## hexagonal Zr3Fe2Zn3 [P-62m]
r2SCAN results
elastic constant (C11): 168 GPa
elastic constant (C12): 63.9 GPa
elastic constant (C13): 88.5 GPa
elastic constant (C33): 141 GPa
elastic constant (C44): 63.7 GPa

## orthorhombic Fe2OF3 [Amm2]
r2SCAN+U results
elastic constant (C44): 21.8 GPa
elastic constant (C55): 32.3 GPa
elastic constant (C66): 59.7 GPa

## orthorhombic Fe6Pd5Pt [Immm]
r2SCAN results
elastic constant (C11): 240 GPa
elastic constant (C12): 144 GPa
elastic constant (C13): 166 GPa
elastic constant (C22): 276 GPa
elastic constant (C23): 146 GPa
elastic constant (C33): 240 GPa

## EuPtIn4 [Cmcm]
r2SCAN results
elastic constant (C11): 115 GPa
elastic constant (C12): 34.1 GPa
elastic constant (C13): 61.3 GPa
elastic constant (C22): 123 GPa
elastic constant (C23): 43.9 GPa
elastic constant (C33): 85.0 GPa